First-principles data

With DFT (r2SCAN), we obtain for InBiO2 (space group #194) ((11-20)-plane biaxial strain: -1.2%) an electronic DOS in a window of about ±0.2 eV centered on the Fermi energy of 0.130 states/eV per atom, a strain energy per atom of 2.964 meV per atom and a direction-averaged in-plane stress σip (positive for tension) of -2.315 GPa.
Calculations on Zr2TiAg (space group P4/mmm) (on the lattice of Zr2TiCu) with WC yield an electronic DOS in a window of about ±0.2 eV centered on the Fermi energy of 0.746 states/eV per atom.
With revTPSS, we obtain for LaGaAsBi (space group #20) (remark: doubtful) an electronic DOS in a window of about ±0.2 eV centered on the Fermi energy of 0.055 states/eV per atom.
With hybrid DFT (HSE06), we obtain for a (001)-oriented surface of Ca3Mg2In2 (space group #71) (d_slab = 10.5 Å) an electronic DOS in a window of about ±0.2 eV centered on the Fermi energy of 0.476 states/eV per atom.
Calculations on CuSbTe2 (space group #38) with DFT (PBEsol) yield an electronic DOS in a window of about ±0.2 eV centered on the Fermi energy of 0.419 states/eV per atom and an average Fermi velocity of 7.319 10⁵ m/s.
Calculations on Ti2FeN (space group #194) (lattice parameters set to Hf2FeN values) with DFT-LDA yield an electronic DOS in a window of about ±0.2 eV centered on the Fermi energy of 0.856 states/eV per atom, a spin polarization around the Fermi energy of -4.89 %, a largest local spin magnetic moment μ_spin of 1.669 Bohr magnetons, a MAE per atom (> 0 for easy axis) of -0.086 meV per atom, a magnetocrystalline anisotropy constant K (K > 0 for an easy axis) of -1.032 MJ/m³ and an orbital magnetic moment μL of the most magnetic species of 0.071 Bohr magnetons.
With PBEsol+SOC, we obtain for HfAu4Si (space group Cmmm) an electronic DOS in a window of about ±0.2 eV centered on the Fermi energy of 0.220 states/eV per atom.
Calculations on Ga2Se2Te (space group #71) (lattice parameters set to Sc2Se2Te values) with WC yield an electronic DOS in a window of about ±0.2 eV centered on the Fermi energy of 0.729 states/eV per atom.
Calculations on Nb3Ir (space group Pm-3n) (-2.4% biaxial strain in the (111) plane) with rMS-RPBEl yield an electronic DOS in a window of about ±0.2 eV centered on the Fermi energy of 0.650 states/eV per atom, a strain energy per atom of 22.30 meV per atom and a direction-averaged in-plane stress σip (positive for tension) of -8.799 GPa.
Calculations on CoNiCuAl2 (space group P3m1) (at 6 GPa) with DFT (r2SCAN) yield an electronic DOS in a window of about ±0.2 eV centered on the Fermi energy of 0.520 states/eV per atom.
Calculations on CaZn2 (space group #227) with LDA (VWN) yield an electronic DOS in a window of about ±0.2 eV centered on the Fermi energy of 0.559 states/eV per atom.
Calculations on WTiTe4 (space group #8) with hybrid DFT (HSE06) yield an electronic DOS in a window of about ±0.2 eV centered on the Fermi energy of 0.472 states/eV per atom.
Calculations on ordered Hf0.5Zr1.5Ag (space group #99) with LDA (VWN) yield an electronic DOS in a window of about ±0.2 eV centered on the Fermi energy of 0.635 states/eV per atom.
With OFR2, we obtain for ScPtCuGa (space group #216) an electronic DOS in a window of about ±0.2 eV centered on the Fermi energy of 0.462 states/eV per atom and an average Fermi velocity of 5.795 10⁵ m/s.
Calculations on BaNiPF (space group #129) with WC yield an electronic DOS in a window of about ±0.2 eV centered on the Fermi energy of 0.425 states/eV per atom.
With optB88-vdW, we obtain for Ag2AuSb4 (space group C2/m) an electronic DOS in a window of about ±0.2 eV centered on the Fermi energy of 0.518 states/eV per atom.
Calculations on a (101)-oriented surface of Ir4Cu (space group #87) (d_slab = 9.6 Å) with hybrid DFT (HSE06) yield an electronic DOS in a window of about ±0.2 eV centered on the Fermi energy of 0.564 states/eV per atom.
Calculations on Mo2GaC (space group #187) with hybrid DFT (HSE06) yield an electronic DOS in a window of about ±0.2 eV centered on the Fermi energy of 0.378 states/eV per atom, an average Fermi velocity of 5.383 10⁵ m/s, a VRH shear modulus G of 149.5 GPa, a VRH Young's modulus of 371.4 GPa, an elastic stiffness c11 of 413.2 GPa and an elastic stiffness c12 of 185.6 GPa.
With hybrid DFT (HSE06), we obtain for Co4ZnGaN2 (space group #187) an electronic DOS in a window of about ±0.2 eV centered on the Fermi energy of 0.187 states/eV per atom.
With SCAN+rVV10, we obtain for K2Ag (space group #191) an electronic DOS in a window of about ±0.2 eV centered on the Fermi energy of 0.386 states/eV per atom and an average Fermi velocity of 6.678 10⁵ m/s.
With WC, we obtain for RbKSc2Sb2O (space group #107) an electronic DOS in a window of about ±0.2 eV centered on the Fermi energy of 0.062 states/eV per atom.
With DFT (r2SCAN), we obtain for AgGaSi5 (space group #123) (lattice parameters set to AgGaAl5 values) an electronic DOS in a window of about ±0.2 eV centered on the Fermi energy of 0.389 states/eV per atom.
Calculations on TiPdSi (space group #189) with DFT (r2SCAN) yield an electronic DOS in a window of about ±0.2 eV centered on the Fermi energy of 0.515 states/eV per atom.
Calculations on Mg3Y4Sn (space group #166) (-2.4% [11-20] uniaxial strain) with WC yield an electronic DOS in a window of about ±0.2 eV centered on the Fermi energy of 0.800 states/eV per atom.